DFT results

compound  symmetry  case  method  remark  result  measured
Ti3Co2Si4  C2/m  -  DFT (r2SCAN)  -  N_3d(EF) of Ti in states/(eV·Ti atom) 0.68; N_3d(EF) of Co in states/(eV·Co atom) 0.49; N_3p(EF) of Si in states/(eV·Si atom) 0.081  -
Au2B2SeS3  C2  conduction-band electrons  HSE06 + spin-orbit coupling  -  peak thermoelectric power factor per relaxation time at 300 K for a thermopower magnitude of 100 μV/K or more 2.3 ×10¹⁰ W/(m K² s); peak thermoelectric power factor per relaxation time at 600 K for a thermopower magnitude of 100 μV/K or more 6.9 ×10¹⁰ W/(m K² s)  -
AgMoO2(PO4)  P21/c  -  DFT (r2SCAN)  -  stiffness matrix element C46 0.4 GPa  -
CrNiRh2  Pmmm  -  DFT (r2SCAN)  -  DOS at EF 1.13 per eV per atom  -
TmFe2Ge2  I4/mmm  -  DFT (r2SCAN)  -  EFG Vzz (Fe) 0.01 ×10²¹ V/m²; EFG Vzz (Ge) 5.93 ×10²¹ V/m²; quadrupole asymmetry parameter for germanium 0.00; Ge NQCC (absolute value) 28.1 MHz; highest Ge NQR frequency 4.69 MHz  -
Pt5AgZn4  P4/mmm  -  DFT (r2SCAN)  -  formation energy from the elements -0.52 eV atom⁻¹  -
Y2Rh5Ga4  Fmmm  -  DFT (r2SCAN)  -  EFG Vzz (Y) 5.08 ×10²¹ V/m²; quadrupole asymmetry parameter for yttrium 0.86; EFG Vzz (Ga) -10.1 ×10²¹ V/m²; quadrupole asymmetry parameter for gallium 0.67; Ga NQCC (absolute value) 41.9 MHz; highest Ga NQR frequency 22.5 MHz  -
Sr2Pt3AuSi4  P-4m2  -  DFT (r2SCAN)  -  imaginary part of the interband dielectric function at 3 eV 7.4; imaginary part of the interband dielectric function at 5 eV 6.3  -
BaIrRh  Imma  -  hybrid DFT (HSE06)  -  bulk modulus B 124 GPa  -
cubic BaO (100)/tetragonal ZnGeP2 (100) heterostructure  -  -  r²SCAN+rVV10 with HSE06 band edges  -  VBM of BaO relative to ZnGeP2 -1.75 eV; CBM of BaO relative to ZnGeP2 -0.393 eV  -
Fr2AgBi  Cmcm  -  r²SCAN+rVV10  -  CBM effective mass 0.17 m_0  -
TaNb2O5  P-1  -  DFT (r2SCAN)  -  calculated density 7.08 g cm⁻³; energy above the convex hull of competing phases 2 meV/atom; atomisation energy per atom 7.10 eV atom⁻¹; DOS at the Fermi level 0.10 per eV per atom  -
LaAg2  P6/mmm  -  DFT (r2SCAN)  -  visible transmittance T_vis at a film thickness of 10 nm 41 %; width of the energy range where the principal components of Re ε differ in sign 0.00 eV; mean imaginary part of the interband dielectric function from 800 to 2500 nm 40  -
SrSn  Cmcm  -  DFT (r2SCAN)  -  reflectance at 450 nm 41 %; reflectance at 550 nm 48 %; reflectance at 633 nm 45 %; reflectance at 650 nm 44 %  -
CaCu3Sn2  C2/m  -  DFT (r2SCAN)  -  N_3d(EF) of Ca in states/(eV·Ca atom) 0.35; N_3d(EF) of Cu in states/(eV·Cu atom) 0.11; N_5s(EF) of Sn in states/(eV·Sn atom) 0.030; N_5p(EF) of Sn in states/(eV·Sn atom) 0.54  -
film of orthorhombic BiInO3 (010) on rhombohedral Ba2BiSbO6 (10-14), fit 2  -  -  r²SCAN+rVV10  -  ideal work of separation (W_sep) 1.85 J/m2; minimum distance across the interface d_min 2.02 Å; interface dipole barrier 0.380 eV  -
amorphous B47N41C7H5 (ρ = 2.951 g/cm³)  -  -  r²SCAN+rVV10  a learned potential made the glass  cv (harmonic, 100 K) 0.0998 J g⁻¹ K⁻¹; cv (harmonic, 150 K) 0.249 J g⁻¹ K⁻¹; cv (harmonic, 200 K) 0.434 J g⁻¹ K⁻¹; cv (harmonic, 250 K) 0.627 J g⁻¹ K⁻¹; cv (harmonic, 300 K) 0.811 J g⁻¹ K⁻¹; cv (harmonic, 400 K) 1.12 J g⁻¹ K⁻¹  -
Na3Li(NO3)4  R32  -  r²SCAN shifted to the HSE06 gap  -  zero-frequency electronic refractive index 1.56; optical dielectric constant 2.45; refractive index at 589 nm 1.59; long-wavelength birefringence 0.309; Δn at 589 nm 0.331; Vd 38  -
LaPS  Pnma  S monovacancy (V_S), 4c site (0.01, 0.25, 0.31), most favorable growth conditions for this defect  r²SCAN with HSE06 band edges  -  defect formation energy with EF halfway between the VBM and CBM 1.09 eV  -
HfVSn  P4/nmm  -  DFT (r2SCAN)  -  logarithmic derivative of the magnetic moment with respect to volume 2.76; K 115 GPa  -
CdC7H2O6·3H2O  P1  holes in the valence band  r²SCAN + spin-orbit coupling  -  peak τ-scaled power factor σS²/τ at 300 K 8.6 ×10¹⁰ W/(m K² s); peak τ-scaled power factor σS²/τ at 600 K 9.1 ×10¹⁰ W/(m K² s); peak τ-scaled power factor σS²/τ at 900 K 9.0 ×10¹⁰ W/(m K² s)  -
ThOS  P4/nmm  -  hybrid DFT (HSE06)  -  κL along a at 300 K (HSE06, BTE) 12.67 W m⁻¹ K⁻¹; κL along b at 300 K (BTE, HSE06) 12.67 W m⁻¹ K⁻¹; κL along c at 300 K (HSE06, phonon BTE) 7.50 W m⁻¹ K⁻¹; Λ at κ_cum/κL = 0.5 (HSE06 phonon BTE, 300 K) 43.1 nm; mean lattice contribution to the thermal conductivity at 300 K with all elements monoisotopic (Boltzmann equation, HSE06) 10.99 W m⁻¹ K⁻¹; fraction of the scattering of heat-carrying phonons arising from four-phonon (4ph) processes in an HSE06 Boltzmann transport calculation at 300 K 3.7 %  -
beta-GaS  P63/mmc  Ga 2p3/2  hybrid DFT (HSE06)  -  binding energy relative to the valence band maximum 1114.07 eV  -
SrSi2-type BaSi2  -  -1.2% isotropic strain within the (001) plane  hybrid DFT (HSE06)  -  theoretical electronic band gap 0.33 eV  unstrained BaSi2 (orthorhombic): band gap 1.3 eV (polycrystal, resistivity vs temperature)